Cu3Sn (P63/mmc); BEEF-vdW (remark: without LO-TO splitting); highest zone-center phonon frequency: 205 cm-1